First-principles data

formula & symmetry & functional & remark & result \\
\hline
Mg3O12Si4 & Cc & DFT-r2SCAN & signs depend on the cell's orientation & second-harmonic coefficient (d33) -0.01 pm/V; second-harmonic coefficient (d12) 0.00 pm/V; second-harmonic coefficient (d11) 0.00 pm/V; second-harmonic coefficient (d13) 0.00 pm/V; second-harmonic coefficient (d32) 0.00 pm/V; second-harmonic coefficient (d31) 0.00 pm/V \\
Nb3O24Sc11 & P1 & DFT-r2SCAN & signs depend on the cell's orientation & second-harmonic coefficient (d14) -0.12 pm/V; second-harmonic coefficient (d31) -0.10 pm/V; second-harmonic coefficient (d16) -0.04 pm/V; second-harmonic coefficient (d13) 0.02 pm/V \\
AgIn5Se4S4 & P-42m & DFT-r2SCAN & signs depend on the cell's orientation & second-harmonic coefficient (d14) 31.5 pm/V \\
K2S3 & Cmc21 & DFT-r2SCAN & signs depend on the cell's orientation & second-harmonic coefficient (d33) -45.3 pm/V; second-harmonic coefficient (d31) -39.7 pm/V; second-harmonic coefficient (d32) -3.57 pm/V \\
Al3Cl12Dy & P3112 & DFT-r2SCAN & signs depend on the cell's orientation & second-harmonic coefficient (d22) -0.16 pm/V \\
InS & P-6m2 & DFT-r2SCAN & signs depend on the cell's orientation & second-harmonic coefficient (d22) -26.6 pm/V \\
Ca2MgN4W & Pmn21 & DFT-r2SCAN & signs depend on the cell's orientation & second-harmonic coefficient (d33) -2.95 pm/V; second-harmonic coefficient (d31) 2.61 pm/V; second-harmonic coefficient (d32) 2.35 pm/V \\
F5GeSb & P1 & DFT-r2SCAN & signs depend on the cell's orientation & second-harmonic coefficient (d22) -0.33 pm/V; second-harmonic coefficient (d14) -0.19 pm/V; second-harmonic coefficient (d11) -0.11 pm/V; second-harmonic coefficient (d23) -0.01 pm/V \\
Al2GaN3 & Cm & DFT-r2SCAN & signs depend on the cell's orientation & second-harmonic coefficient (d11) -1.29 pm/V; second-harmonic coefficient (d32) 1.06 pm/V; second-harmonic coefficient (d13) -0.81 pm/V; second-harmonic coefficient (d33) 0.09 pm/V; second-harmonic coefficient (d12) 0.04 pm/V; second-harmonic coefficient (d31) 0.04 pm/V \\
Ba3O9Sc2Te & P63mc & DFT-r2SCAN & signs depend on the cell's orientation & second-harmonic coefficient (d31) -0.63 pm/V; second-harmonic coefficient (d33) -0.35 pm/V \\
AgO6TaW & R3 & DFT-r2SCAN & signs depend on the cell's orientation & second-harmonic coefficient (d33) -16.2 pm/V; second-harmonic coefficient (d31) -13.8 pm/V; second-harmonic coefficient (d11) -9.41 pm/V; second-harmonic coefficient (d22) -8.01 pm/V \\
O13P3RhSi2 & P321 & DFT-r2SCAN & signs depend on the cell's orientation & second-harmonic coefficient (d11) -0.07 pm/V \\
Cu3SeTe3V & R3m & DFT-r2SCAN & signs depend on the cell's orientation & second-harmonic coefficient (d22) 28.8 pm/V; second-harmonic coefficient (d31) 6.08 pm/V; second-harmonic coefficient (d33) 4.79 pm/V \\
Ag2BaSSe3Sn & P1 & DFT-r2SCAN & signs depend on the cell's orientation & second-harmonic coefficient (d13) -5.01 pm/V; second-harmonic coefficient (d31) -3.75 pm/V; second-harmonic coefficient (d14) -3.03 pm/V; second-harmonic coefficient (d16) -2.37 pm/V \\
ZrNbO4F & P2221 & DFT-r2SCAN & signs depend on the cell's orientation & second-harmonic coefficient (d14) 1.28 pm/V \\
27R-CSi & - & DFT-r2SCAN & signs depend on the cell's orientation & second-harmonic coefficient (d33) 9.41 pm/V; second-harmonic coefficient (d31) -5.76 pm/V; second-harmonic coefficient (d22) 0.90 pm/V \\